Computed values

When TiGe$_2$(010)/Ge(001) interface with interstitial O (impurity sheet density 1.24×10¹⁴ cm⁻²) is calculated with r2SCAN (remark: another sort of site lies lower; the contact is strongly strained; an idealized interface; this method failed its lab check), the energy difference, interstitial in the Ge interior minus principal interface site is 2.18 eV, the E(Ge site, 1st atomic layer of TiGe$_2$) − E(main interface site) is -0.56 eV, the energy at an interstitial site in the interface with respect to the main interfacial site is 0.00 eV and the relative energy of an interstitial in the bulk of TiGe$_2$ (main interface site as zero) is 1.91 eV.

When Pt dopant on the interfacial Co site of the CoSi$_2$(001)/Si(001) contact, sevenfold interface structure (impurity sheet density 1.69×10¹⁴ cm⁻²) is calculated with HSE06 (remark: the contact is strongly strained; an idealized interface; the same calculation in r2SCAN failed its lab check), the E(Co site, 1st atomic layer of CoSi$_2$) − E(main interface site) is 0.00 eV and the E$_{rel}$ (Co site, CoSi$_2$ interior, main interface site = 0) is 0.46 eV.

We ran HSE06 on Er$_3$Si$_5$(0001)/Si(111) interface with interstitial H (impurity sheet density 1.3×10¹⁴ cm⁻²) (remark: an idealized interface; the same calculation in r2SCAN failed its lab check) and found that its energy difference, interstitial in the Si interior minus principal interface site is 2.67 eV, its energy at an interstitial site in the interface with respect to the main interfacial site is 0.00 eV and its relative energy of an interstitial in the bulk of Er$_3$Si$_5$ (main interface site as zero) is 0.68 eV.

We ran HSE06 on As in place of Si at the interface of MoSi2(110) on Si(001) (1.12×10¹⁴ per cm²) (remark: an idealized interface; the same calculation in r2SCAN failed its lab check) and found that its energy on the substitutional site in the interior of Si relative to the main interface site is 1.01 eV, its energy at the substitutional site in the third Si atomic layer relative to the main interface site is 0.00 eV and its E$_{rel}$ (Si site, MoSi$_2$ interior, main interface site = 0) is 1.48 eV.

We ran r2SCAN on Sn in place of Ge or Si at the interface of CoSi2(001) on Si0.5Ge0.5(001) (1.62×10¹⁴ per cm²) (remark: the contact is strongly strained; an idealized interface; this method failed its lab check) and found that its site energy when replacing germanium in the second atomic layer of Si$_{0.5}$Ge$_{0.5}$, with the main interface site taken as zero is 0.00 eV, its E(Ge site, 1st atomic layer of Si$_{0.5}$Ge$_{0.5}$) − E(main interface site) is 0.17 eV and its E$_{rel}$ (Si site, CoSi$_2$ interior, main interface site = 0) is 0.95 eV.

When substitutional Sb on the Si site at the Er$_3$Si$_5$(0001)/Si(111) interface (impurity sheet density 1.3×10¹⁴ cm⁻²) is calculated with HSE06 (remark: a lone dopant may differ; an idealized interface; the same calculation in r2SCAN failed its lab check), the energy on the substitutional site in the interior of Si relative to the main interface site is 0.87 eV, the energy at the substitutional site in the third Si atomic layer relative to the main interface site is 0.78 eV, the site energy w.r.t. the main interface site (substitutional, 1st Si atomic layer) is 0.07 eV, the site energy when replacing silicon in the second atomic layer of Er$_3$Si$_5$, with the main interface site taken as zero is 0.00 eV and the E$_{rel}$ (Si site, Er$_3$Si$_5$ interior, main interface site = 0) is -0.46 eV.

We ran r2SCAN on substitutional P on the Si site at the TiSi(001)/Si(111) interface (impurity sheet density 1.95×10¹⁴ cm⁻²) (remark: the contact is strongly strained; an idealized interface; this method failed its lab check) and found that its energy on the substitutional site in the interior of Si relative to the main interface site is 1.38 eV, its energy for Si-site substitution in the sixth atomic plane of Si with respect to the main interfacial site is 1.35 eV, its energy at the substitutional site in the third Si atomic layer relative to the main interface site is 1.15 eV, its site energy w.r.t. the main interface site (substitutional, 1st Si atomic layer) is 0.90 eV, its E(Si site, 1st atomic layer of TiSi) − E(main interface site) is 0.00 eV and its site energy when replacing silicon in the second atomic layer of TiSi, with the main interface site taken as zero is 0.60 eV.

We ran r2SCAN on NiSi$_2$(111) contact to Si(111) in the type-B epitaxial orientation, with sulfur substituted for silicon at the interface (impurity sheet density 1.95×10¹⁴ cm⁻²) (remark: a lone dopant may differ; an idealized interface; this method failed its lab check) and found that its energy on the substitutional site in the interior of Si relative to the main interface site is 0.71 eV, its energy for Si-site substitution in the sixth atomic plane of Si with respect to the main interfacial site is 0.75 eV, its energy at the substitutional site in the third Si atomic layer relative to the main interface site is 0.77 eV, its E(Si site, 2nd atomic layer of Si) − E(main interface site) is 0.64 eV, its site energy w.r.t. the main interface site (substitutional, 1st Si atomic layer) is 0.49 eV and its E(Si site, 1st atomic layer of NiSi$_2$) − E(main interface site) is 0.00 eV.

When In in place of Si at the interface of SiO2 on Si(001), rough model (1.69×10¹⁴ per cm²) is calculated with r2SCAN (remark: energies inside the insulator are largely the cost of charging the slab; an idealized interface; this method failed its lab check), the relative energy of an interstitial in the bulk of SiO$_2$ (main interface site as zero) is 1.05 eV.

When Sb in place of Ge at the interface of NiGe(010) on Ge(001) (1.55×10¹⁴ per cm²) is calculated with r2SCAN (remark: a lone dopant may differ; an idealized interface; this method failed its lab check), the energy on the substitutional site in the interior of Ge relative to the main interface site is 0.93 eV, the energy at the substitutional site in the seventh Ge atomic layer relative to the main interface site is 0.71 eV, the energy at the substitutional site in the third Ge atomic layer relative to the main interface site is 0.29 eV, the E(Ge site, 2nd atomic layer of Ge) − E(main interface site) is 0.12 eV, the site energy w.r.t. the main interface site (substitutional, 1st Ge atomic layer) is 0.00 eV and the E$_{rel}$ (Ge site, NiGe interior, main interface site = 0) is 0.42 eV.

When Ga_Si at the 7-fold CoSi$_2$/Si(001) interface (impurity sheet density 1.69×10¹⁴ cm⁻²) is calculated with r2SCAN (remark: another sort of site lies lower; a nearly equal site gives another shift; the contact is strongly strained; an idealized interface; this method failed its lab check), the energy on the substitutional site in the interior of Si relative to the main interface site is 0.52 eV, the energy at the substitutional site in the seventh Si atomic layer relative to the main interface site is 0.45 eV, the energy at the substitutional site in the third Si atomic layer relative to the main interface site is 0.10 eV, the E(Si site, 2nd atomic layer of Si) − E(main interface site) is 0.00 eV, the site energy w.r.t. the main interface site (substitutional, 1st Si atomic layer) is 0.10 eV and the energy at an interstitial site in the interface with respect to the main interfacial site is -0.39 eV.

We ran r2SCAN on Sb_Si substitutional impurity at the TiN(001)∥Si(001) interface (impurity sheet density 1.35×10¹⁴ cm⁻²) (remark: a nearly equal site gives another shift; a lone dopant may differ; an idealized interface; this method failed its lab check) and found that its energy on the substitutional site in the interior of Si relative to the main interface site is 1.27 eV, its energy at the substitutional site in the seventh Si atomic layer relative to the main interface site is 1.11 eV, its energy at the substitutional site in the third Si atomic layer relative to the main interface site is 0.60 eV and its site energy w.r.t. the main interface site (substitutional, 1st Si atomic layer) is 0.00 eV.

We ran r2SCAN on Bi_Ge or Bi_Si at the interface between Si and the Si$_{0.75}$Ge$_{0.25}$(001) substrate (impurity sheet density 1.66×10¹⁴ cm⁻²) (remark: the alloy is an ordered stand-in) and found that its E(Si site, 2nd atomic layer of Si) − E(main interface site) is 0.01 eV and its energy on the substitutional site in the interior of Si relative to the main interface site is 0.03 eV.

When substitutional B on the Si site at the NiSi(010)/Si(001) interface (impurity sheet density 1.69×10¹⁴ cm⁻²) is calculated with HSE06 (remark: an idealized interface; the same calculation in r2SCAN failed its lab check), the energy on the substitutional site in the interior of Si relative to the main interface site is 1.28 eV, the energy at the substitutional site in the third Si atomic layer relative to the main interface site is 0.76 eV, the E(Si site, 1st atomic layer of NiSi) − E(main interface site) is 0.00 eV and the E$_{rel}$ (Si site, NiSi interior, main interface site = 0) is 1.48 eV.